Calculated properties

Formula & Space group & Case & Functional & Remark & Work function [eV] \\
\hline
W₂Re₆B (01-11) & P-3m1 & - & r2SCAN & - & 4.82 \\
ZnPdGaO4 & C2/m & (001) surface, ending in Ga over Zn & r2SCAN & - & 5.05 \\
TaMnAl (103) & Imma & - & r2SCAN & - & 4.43 \\
Pd₄Au₃ (31-1) & C2/m & - & r2SCAN & - & 5.30 \\
Y₃Cu₂ (111) & Cmmm & - & r2SCAN & - & 3.34 \\
YCo₂Ge₂ (100) & P4/nmm & 6.0 Å thin film & HSEsol & - & 4.05 \\
BaCu₂Ga (10-11) & R-3m & top layer half a layer of Ga, then Cu & r2SCAN & - & 3.33 \\
Ta₃GaC₂ (10-11) & P6₃/mmc & top layer Ta, then C, Ga (out of GaC), Ta, Ta, Ta, C (out of GaC) and C & r2SCAN & - & 3.72 \\
YAuIn (10-10) & P-62m & top layer In, then Au & r2SCAN & - & 4.42 \\
Sc₃NiGa₃Ge₂ (10-10) & P-62m & 5.7 Å thin film & HSEsol & doubtful & 3.89 \\
filled skutterudite YRu₄P₁₂ (110) & - & top layer P, then 2 P & r2SCAN & - & 4.74 \\
Ta2Co9Si & P-3m1 & (10-11) surface & r2SCAN & - & 4.46 \\
NaBa3O2 & P21/m & (10-2) surface & r2SCAN & - & 2.36 \\
Cu₂C₃S₃ (110) & P-1 & top layer Cu, then S & r2SCAN & - & 5.07 \\
BaZn2InSn & - & (100) film, about 9 Å thick (on the ordered crystal's own axes), with Ag for the outermost In & vdW-DF-C09 & - & 2.87 \\
NiCu & Pnma & (100) surface, 7.0 Å film & HSE06 & doubtful & 4.31 \\
BaPdCuGa₂ (110) & P4/nmm & 10.9 Å thin film & LDA & - & 3.46 \\
Y2PdCuAl4 & Amm2 & (100) surface, ending in half a plane of YCu over Al & r2SCAN & - & 3.12 \\
Fe₅Co₄Ge (101) & C2/m & - & r2SCAN & - & 4.83 \\
Hf₆PtAl₂ (11-20) & P-62m & top layer Hf, then PtAl₂ & r2SCAN & - & 4.19 \\
YSc2S3 & P-3m1 & (11-20) surface, 3.7 Å film & SOGGA & - & 2.90 \\
Au₂In₂Bi (100) & Cmc2₁ & 8.6 Å thin film & r²SCAN+SOC & - & 4.27 \\
TaMnPt2 & I4/mmm & (100) surface, 7.7 Å film & HSE03 & - & 4.58 \\
La₁₆Ni₈O₃₃ (001) & I-4 & top layer 4 O, then 4 La, O and Ni₄O₇ & r2SCAN & - & 3.20 \\